- Zn2InGa (Cmcm): r²SCAN quadrupole coupling size (In) 64.9 MHz, highest NQR line (In) 10.0 MHz, field gradient Vzz (Ga) -3.32 ×10²¹ V/m², field gradient's asymmetry (Ga) 0.74, quadrupole coupling size (Ga) 13.7 MHz, highest NQR line (Ga) 7.47 MHz
- orthorhombic Co₂MgNaF₈ (Cmmm): r2SCAN+U quadrupole coupling size (Mg) 4.38 MHz, highest NQR line (Mg) 1.31 MHz, field gradient Vzz (Co) 10.5 ×10²¹ V/m², field gradient's asymmetry (Co) 0.52, quadrupole coupling size (Co) 106 MHz, highest NQR line (Co) 22.1 MHz
- BaCaPd (P21/m): r²SCAN quadrupole coupling size (Ca) 2.86 MHz, highest NQR line (Ca) 0.610 MHz, field gradient Vzz (Pd) 5.50 ×10²¹ V/m², field gradient's asymmetry (Pd) 0.43, quadrupole coupling size (Pd) 87.8 MHz, highest NQR line (Pd) 25.5 MHz
- rhombohedral KBS₂ (R3̄c): r²SCAN quadrupole coupling size (B) 2.31 MHz, highest NQR line (B) 1.19 MHz
- tetragonal Rb₂AsCl₅ (I4mm): r2SCAN+rVV10 quadrupole coupling size (As) 79.8 MHz, highest NQR line (As) 39.9 MHz
- Mg14NiZn (P-6m2): r²SCAN quadrupole coupling size (Zn) 3.32 MHz, highest NQR line (Zn) 0.996 MHz
- Fe5GaAl2 (I4/mmm): r²SCAN quadrupole coupling size (Al) 2.97 MHz, highest NQR line (Al) 0.884 MHz
- rhombohedral Zr₃InF₁₅ (R3̄c): r²SCAN quadrupole coupling size (Zr) 18.3 MHz, highest NQR line (Zr) 5.23 MHz
- hexagonal Zn₆CuPd₂ (P6/mmm): r²SCAN quadrupole coupling size (Cu) 6.63 MHz, highest NQR line (Cu) 3.31 MHz, field gradient Vzz (Zn) 3.10 ×10²¹ V/m², field gradient's asymmetry (Zn) 0.71, quadrupole coupling size (Zn) 9.14 MHz, highest NQR line (Zn) 2.54 MHz
- RbKHI3 (Cmcm): r2SCAN+rVV10 quadrupole coupling size (K) 3.30 MHz, highest NQR line (K) 1.65 MHz, field gradient Vzz (H) 0.39 ×10²¹ V/m², field gradient's asymmetry (H) 0.06, quadrupole coupling size (H) 0.027 MHz, highest NQR line (H) 0.020 MHz
- monoclinic NbNaO₂F₂ (P2₁/c): r²SCAN quadrupole coupling size (Nb) 38.2 MHz, highest NQR line (Nb) 6.07 MHz
- trigonal Sr₆N₃H₂Br (P3̄m1): r²SCAN quadrupole coupling size (Br) 63.5 MHz, highest NQR line (Br) 31.7 MHz